Calculations on Cs₃Ba₂Ca₈Ge₄As₂ (I4/mmm, no. 139) with r²SCAN+rVV10 (remark: the magnetic order is undecided) yield a total spin moment of 0.84 μB per formula unit.
With r2SCAN meta-GGA, we obtain for KIn₂NbS₄ (I4̄2m, no. 121) a magnetic moment of 0.00 μB/formula unit.
Calculations on Be₃Zn₃P₄ (Pmm2, no. 25) with r2SCAN meta-GGA yield a magnetic moment per formula unit of 0.00 μB.
Calculations on CuCdF₄ (I4/mcm, no. 140) with r2SCAN meta-GGA yield a M_tot per f.u. of 0.00 μB.
With r2SCAN meta-GGA, we obtain for Ag2YBiS4 (R-3m) a magnetic moment per formula unit of 0.00 μB.
Calculations on Na₂OsSbO₆ (P2₁/c, no. 14) with r2SCAN meta-GGA yield a total spin moment of 0.00 μB/formula unit.
With r²SCAN+rVV10, we obtain for (Te₄)(S₂O₆) (P1̄, no. 2) a total magnetic moment of 0.00 μB per formula unit.
Calculations on Sr₂(BH₄)I₃ (P3m1, no. 156) with DFT-LDA yield a net magnetic moment of 0.00 μB per formula unit.
Calculations on Ca₂BeWN₄ (I4̄, no. 82) with DFT (PBE) yield a total magnetic moment per formula unit of 0.00 μB.
With r²SCAN+rVV10, we obtain for Sc₄O₄SeS (P6₃/mmc, no. 194) a total magnetic moment of 0.00 μB/formula unit.
With r2SCAN meta-GGA, we obtain for defect chalcopyrite CdAl2Te4 (I-4) a net magnetic moment of 0.00 μB per formula unit.
With r2SCAN meta-GGA, we obtain for Sr₃Cu₃Zn (Imm2, no. 44) a total spin moment of 0.00 μB per formula unit.
With DFT-LDA, we obtain for ramsdellite MnO2 (Pnma) a total magnetic moment of 0.00 μB/formula unit.
Calculations on HfMo₂Mn (P1, no. 1) with r2SCAN meta-GGA yield a magnetic moment per formula unit of 0.4 μB.
With r²SCAN+rVV10, we obtain for Ca₂AsBr (R3̄m, no. 166) a total magnetic moment of 0.00 μB/formula unit.
With r²SCAN+U, we obtain for Dy₂MnSbO₇ (Imma, no. 74) (remark: 4f moments left out; the magnetic order is undecided) a M_tot per f.u. of 0.00 μB.